DFT results

Crystal, Symmetry, Method, Result
RbIn2Sn2, "I4/mmm, #139", "Eliashberg theory (on r²SCAN's linear response, with PBEsol's spin-orbit correction)", "r2SCAN electronic specific heat coefficient γ, including any spin-orbit correction 3.51 mJ/(mol K²); anisotropic Eliashberg Tc (r2SCAN, with any spin-orbit correction) 0.0 K; λe-ph 0.36; isotropic Migdal–Eliashberg critical temperature 0.0 K; λep⟨(ħω)²⟩ in r²SCAN, including any correction for spin–orbit coupling 33 meV²; logarithmic average phonon frequency ω_log in r2SCAN, including any spin-orbit correction 7.4 meV"
VCuZn2, "P4/mmm, #123", r2SCAN, perceptual lightness L* 80; colour parameter a* -3; CIELAB yellow-blue coordinate b* -1; chroma (C*ab) 3